DFT results

When AsBNP (P3m1, trigonal) is calculated with revPBE+D3(BJ), the unit cell volume is 52.69 Å³ and the number of atoms in the cell is 4.

When C6H6NBr (P2_1/m, monoclinic) is calculated with r2SCAN+rVV10, the unit cell volume (Z = 2) is 303.5 Å³.

When BaSr2ZrTi2O9 (P-3m1) is calculated with rigid-ion Morse (force field), the unit cell volume (Z = 1) is 195.3 Å³.

When Al2As2InN (I-4m2, tetragonal) is calculated with DFT (r2SCAN), the unit cell volume is 229.2 Å³ and the number of atoms in the cell is 12.

When C2Sr (Cmcm, orthorhombic) is calculated with DFT (r2SCAN), the unit cell volume is 181.1 Å³ and the number of atoms in the cell is 12.

We ran DFT (r2SCAN) on Ag2AsCuS4 (I-42m, tetragonal) and found that its unit cell volume is 335.2 Å³, its number of formula units Z is 2 and its volume per atom is 20.95 Å³.

When Co3Dy2Ge3Zn3 (P-62m, hexagonal) is calculated with DFT (PBE), the unit cell volume (11 atoms) is 178.6 Å³ and the volume per atom is 16.24 Å³.

When LaO4Ta (P2/c, monoclinic) is calculated with MACE-MPA-0 (machine-learned potential), the unit cell volume (12 atoms) is 168.9 Å³.

When Ca2Ge2Pt (P4/mbm, tetragonal) is calculated with DFT (r2SCAN), the unit cell volume is 208.2 Å³, the number of atoms in the cell is 10 and the volume per atom is 20.82 Å³.

We ran DFT (PBEsol) on CuNb6P2 (P-62m, hexagonal) and found that its unit cell volume (Z = 1) is 140.8 Å³.

When Ru4NiSi10 (I4/m) is calculated with DFT (PBE), the unit cell volume (30 atoms) is 427.5 Å³.

We ran TM on CrHf2N4Zr (Pmmm, orthorhombic) and found that its unit cell volume (8 atoms) is 88.33 Å³.

We ran DFT (r2SCAN) on AlCo3RuTi3 (C222_1, orthorhombic) and found that its unit cell volume is 422.8 Å³ and its number of atoms in the cell is 32.

When MoS2Se2W (Cm, monoclinic) is calculated with PBE+D3(BJ), the unit cell volume is 444.5 Å³ and the number of formula units Z is 4.

When MoNZr2 (P6_3/mmc, hexagonal) is calculated with PET-MAD-S 1.6 (machine-learned potential), the unit cell volume (8 atoms) is 128.5 Å³ and the volume per atom is 16.07 Å³.

When LuPtSn (F-43m, cubic) is calculated with DFT (r2SCAN), the unit cell volume is 278.6 Å³ and the number of formula units Z is 4.

When BGaLi2S4 (I-4, tetragonal) is calculated with PET-OMAD-S (machine-learned potential), the unit cell volume (16 atoms) is 274.2 Å³.

When Ir7Os (Fm-3m, cubic) is calculated with SevenNet-0 (machine-learned potential), the unit cell volume is 465.8 Å³ and the number of formula units Z is 4.

We ran DFT (PBEsol) on AsH4P3Ra4 (R3m, rhombohedral) and found that its unit cell volume (hexagonal axes) is 943.0 Å³ and its number of formula units Z is 3.

We ran DFT (r2SCAN) on AgCu3S2 (P2_1, monoclinic) and found that its unit cell volume is 219.4 Å³ and its number of formula units Z is 2.

We ran PET-MAD-S 1.6 (machine-learned potential) on CdHg2Mg2Te5 (R3m, rhombohedral) and found that its unit cell volume (hexagonal axes) is 1043 Å³ and its number of formula units Z is 3.

We ran HSE03+SOC on CV4 (I4_1/amd, tetragonal) and found that its unit cell volume is 232.3 Å³ and its number of formula units Z is 4.

We ran r2SCAN+U on CsF3V (R-3m, rhombohedral) and found that its unit cell volume (hexagonal axes, Z = 12) is 1004 Å³.

We ran hybrid DFT (HSE06) on TiTa2Nb3Ge3 (R3) and found that its unit cell volume (hexagonal axes) is 483.9 Å³ and its number of atoms in the cell is 27.